{"compound": "lead titanate", "space_group": "Amm2, no. 38", "system": "-2% biaxial strain parallel to (001)", "method": "PBE0", "theoretical band-gap energy [eV]": 4.0}
{"compound": "CaScGeH", "space_group": "P-6m2", "method": "hybrid DFT (HSE06)", "theoretical band-gap energy [eV]": 0.0}